Computed values

monoclinic Ba2BiTaO6 was studied in r²SCAN, where its maximum polar-mode LO frequency ω_LO equals 642 cm⁻¹. Within r²SCAN, Lu2O2(O2) (space group C2/m, #12) is found to have a maximum polar-mode LO frequency ω_LO of 583 cm⁻¹. Ca3Ga2O6 (space group I4/mmm, #139) was studied in r²SCAN, where its maximum polar-mode LO frequency ω_LO equals 768 cm⁻¹. Within r²SCAN+U and PBEsol+U, 3R-cuprous ferrite is found to have a maximum polar-mode LO frequency ω_LO of 672 cm⁻¹. CuCrV4O12 (space group C2, #5) was studied in r²SCAN+U and HSE06, where its maximum polar-mode LO frequency ω_LO equals 977 cm⁻¹. Within r²SCAN, Li3GaN2 (space group Ia-3) is found to have a maximum polar-mode LO frequency ω_LO of 765 cm⁻¹. hexagonal Na3Sb (space group P63/mmc) was studied in r²SCAN and r²SCAN+rVV10, where its maximum polar-mode LO frequency ω_LO equals 209 cm⁻¹. Within r²SCAN and HSE06, Gd2ReO5 (space group P4/n, #85) is found to have a maximum polar-mode LO frequency ω_LO of 777 cm⁻¹. Within r²SCAN, ErScS3 (space group Pnma, #62) is found to have a maximum polar-mode LO frequency ω_LO of 406 cm⁻¹. Within r²SCAN and r²SCAN+rVV10, BiAsSe3 (space group R3m, #160) is found to have a maximum polar-mode LO frequency ω_LO of 221 cm⁻¹. rhodium sesquioxide(II) was studied in r²SCAN, where its maximum polar-mode LO frequency ω_LO equals 667 cm⁻¹. Within r²SCAN, PbTiO3 (space group P2/c) is found to have a maximum polar-mode LO frequency ω_LO of 915 cm⁻¹. Within r²SCAN, benitoite-type TlGe3TaO9 is found to have a maximum polar-mode LO frequency ω_LO of 930 cm⁻¹. Within r²SCAN, Sr3Ga3Ge2SbO14 (space group P321, #150) is found to have a maximum polar-mode LO frequency ω_LO of 831 cm⁻¹. Within r²SCAN+U and HSE06, MgCoFe4O8 (space group R3m, #160) is found to have a maximum polar-mode LO frequency ω_LO of 683 cm⁻¹. Within r²SCAN+U and HSE06, cesium hexabromouranate(IV) (Cs2UBr6) (space group Fm-3m, #225) is found to have a maximum polar-mode LO frequency ω_LO of 205 cm⁻¹. HgAl2Te4 (space group I-4, #82) was studied in r²SCAN and r²SCAN+rVV10, where its maximum polar-mode LO frequency ω_LO equals 338 cm⁻¹. α-potassium hydrogen difluoride (space group I4/mcm, #140) was studied in r²SCAN, where its maximum polar-mode LO frequency ω_LO equals 1700 cm⁻¹. apatite-type Ba5V3O12F was studied in r²SCAN, where its maximum polar-mode LO frequency ω_LO equals 895 cm⁻¹. Within r²SCAN and r²SCAN+rVV10, CdSbP (space group C2) is found to have a maximum polar-mode LO frequency ω_LO of 421 cm⁻¹. cesium tetrafluoroaluminate (CsAlF4) (space group P-62m, #189) was studied in r²SCAN, where its maximum polar-mode LO frequency ω_LO equals 730 cm⁻¹. Within r²SCAN, BiCuZrS4 (space group Imma, #74) is found to have a maximum polar-mode LO frequency ω_LO of 336 cm⁻¹.